Simulation summary

[r²SCAN with hybrid band edges] a-Sr0.7Si0.3O1.3/4H-SiC gate stack (remark: a learned potential made the glass): valence band offset of the semiconductor with respect to the insulator = 2.015 eV
[r²SCAN with HSE06 band edges] film of W3Rh on a-HfSiO4 (remark: a learned potential made the glass; doubtful): ΦBp = 4.229 eV
[r²SCAN with hybrid band edges] a-Al0.8Si0.2O1.37N0.15/GaN gate stack (remark: a learned potential made the glass): valence band offset of the semiconductor with respect to the insulator = 0.919 eV
[r²SCAN with HSE06 band edges] film of crystalline Mo3NbN4 on a-Al2O3 (remark: a learned potential made the glass; doubtful): ΦBp = 4.582 eV
[r²SCAN+rVV10 with HSE06 band edges] single-layer BiOBr in contact with HfTe2 (remark: this method failed a lab check: a barrier's change between two contacts, against spectra): ΦBp = 3.093 eV
[r²SCAN with hybrid band edges] amorphous Ta0.6Ge0.4O2.3 on 4H-SiC (remark: a learned potential made the glass): valence band offset of the semiconductor with respect to the insulator = 2.49 eV
[r²SCAN with hybrid band edges] amorphous La0.5Ti0.5O1.07N0.46 on 4H-SiC (remark: a learned potential made the glass): valence band offset of the semiconductor with respect to the insulator = 1.08 eV
[r²SCAN with hybrid band edges] amorphous Al0.5Zr0.5O1.5N0.17 on GaN (remark: a learned potential made the glass): valence band offset of the semiconductor with respect to the insulator = 0.527 eV
[r²SCAN with HSE06 band edges] film of crystalline W3Y on a-ZrO2, interfacial oxygen 4.5 nm⁻² (remark: a learned potential made the glass; doubtful): ΦBp = 4.179 eV
[r²SCAN with hybrid band edges] a-AlNbO4/single-layer WSe2 gate stack (remark: a learned potential made the glass; this method failed its lab check): valence band offset of the semiconductor with respect to the insulator = 3.961 eV
[r²SCAN with HSE06 band edges] film of largely disordered Y3Ir on a-Al2O3, interfacial oxygen 2 nm⁻² (remark: a learned potential made the glass; doubtful): ΦBp = 5.288 eV
[r²SCAN with HSE06 band edges] film of AlOs on a-SiO2 (remark: a learned potential made the glass; doubtful): ΦBp = 5.225 eV